Simulation summary

Crystal & Space group & Theory & DMFT gap in the paramagnetic phase [eV] & Ratio of the DMFT effective mass to the band mass & Sommerfeld coefficient γ per formula unit from DMFT [mJ/(mol K²)] & Largest instantaneous local magnetic moment along one axis from DMFT [μ_B] & Maximum single-axis long-lived local moment of the paramagnetic phase from DMFT [μ_B] & expt. \\
\hline
Co$_3$B & Pnma & PBEsol+DMFT at 600 K with a fixed double counting, paramagnetic & 0.0 & 1.9 & 40.6 & 1.53 & 0.5 & band gap = 0 eV (a metal, no gap), Sommerfeld coefficient = 21.148 mJ/(mol K²) \\